First-principles data

crystal, space group, theory, result
Y3PdSi2, Pnma, r²SCAN, unit-cell volume (24 atoms) 550.6 Å³
CuRhCa3, No. 59, r2SCAN+SOC, cell volume (Z = 2) 253.7 Å³
Cd2PbSSe2, No. 164, PET-MAD-S 1.6 (machine-learned potential), volume of the unit cell (6 atoms) 143.9 Å³
beryllonite (BeNaPO4), No. 14, GGA-PBE, cell volume 935.8 Å³; number of atoms in the cell 84
Al2Zn15Ca2, No. 166, r²SCAN, conventional cell volume (hexagonal axes) 909.7 Å³; number of atoms in the cell 57
P2TeS6, No. 146, r2SCAN+rVV10, unit cell volume (hexagonal axes) 638.3 Å³; number of formula units Z 3; volume per atom 23.64 Å³
PdKCsH2, No. 160, HSE, conventional cell volume (hexagonal axes) 448.4 Å³; number of atoms in the cell 15
HfTe2, P-3m1, LDA, cell volume (Z = 1) 83.04 Å³; volume per atom 27.68 Å³
Cu3Au-type InMg3, -, rev-vdW-DF2, unit cell volume 89.41 Å³; number of atoms in the cell 4
RbCr2HTe2, P4/mmm, r2SCAN+rVV10, cell volume V (6 atoms) 139.3 Å³
face-centered cubic Rh, -, GGA-PBEsol, cell volume V 54.01 Å³; number of atoms in the cell 4
TaSbSe5, No. 107, GGA-PBE, conventional cell volume 659.0 Å³; number of atoms in the cell 14
PdOsP, No. 216, r²SCAN, cell volume (Z = 4) 173.1 Å³
Ta2AsP, No. 44, GGA-PBEsol, volume of the conventional unit cell 130.1 Å³; number of atoms in the cell 8
Bi3Pt2Ba3, No. 63, r2SCAN+rVV10, unit cell volume 994.9 Å³; number of atoms in the cell 32
In2B2P3As, No. 156, r²SCAN, unit cell volume (8 atoms) 144.3 Å³
Sc4AlInN6, Cm, MACE-MPA-0 (machine-learned potential), cell volume V 269.5 Å³; number of formula units Z 2
Fe3Ta, No. 221, MACE-MPA-0 (machine-learned potential), cell volume (Z = 1) 50.41 Å³
LiC8, No. 160, r2SCAN+rVV10, unit cell volume (hexagonal axes) 242.7 Å³; number of formula units Z 3
Mo5V3, No. 123, HSE, unit cell volume (8 atoms) 115.2 Å³
Sc3Th, No. 221, GGA-PBEsol, volume of the conventional unit cell (Z = 1) 101.0 Å³
Zr6CoZn5, Immm, r²SCAN, volume of the unit cell (24 atoms) 434.4 Å³
Sn2VTiO8, No. 71, r²SCAN, unit cell volume 266.2 Å³; number of atoms in the cell 24; volume per atom 11.09 Å³
GaRuO4, Cmmm, r²SCAN, unit-cell volume 125.0 Å³; number of formula units Z 2
InPt2Sc3, No. 123, LDA, cell volume (6 atoms) 109.8 Å³
RhBaTeF, No. 129, r²SCAN, volume of the conventional unit cell (Z = 2) 183.6 Å³
MgLi2Ge, No. 225, r²SCAN, conventional cell volume 250.1 Å³; number of atoms in the cell 16
PdZrTe2S2, No. 10, SevenNet-l3i5 (machine-learned potential), cell volume 150.5 Å³; number of atoms in the cell 6
Bi2MnSr3O9, No. 164, GGA-PBEsol, unit-cell volume (Z = 1) 209.5 Å³
ReNbSTe3, No. 156, r2SCAN+rVV10, volume of the unit cell (6 atoms) 144.5 Å³; volume per atom 24.08 Å³
BiGaPo, No. 166, r2SCAN+rVV10, volume of the unit cell (hexagonal axes) 609.7 Å³; number of formula units Z 6
NiSrKO3, No. 64, PBE+U, unit cell volume (48 atoms) 776.6 Å³; volume per atom 16.18 Å³